Compound, Symmetry, System, Theory, Remark, E_f [eV per atom], experiment
La5Ge3, P63/mcm, -, B3LYP, -, -0.80, -
Hf4NiCuP2, Pm, -, r2SCAN, -, -0.95, -
Sn4SSe2Te, P2/m, -, PBEsol, -, -0.39, -
thorium sesquisulfide, Pnma, -, RPBE, -, -1.87, formation enthalpy -262 kcal/mol (298 K)
HfTiSe2Te2, Pm, -, r2SCAN, doubtful: it includes the strain energy of another functional's geometry, -1.16, -
BeO, F-43m, no spin, r2SCAN, -, -2.97, "BeO (bromellite, P63mc): formation enthalpy -145.7 kcal/mol, or -3.159 eV/atom"
sodium antimonite, C2/c, -, PBEsol, doubtful: it relaxed to a cell whose proportions differ from the given one's by over 8%, -1.52, -
Nb5CN4, R-3m, -, SevenNet-0 (machine-learned potential), -, -0.85, -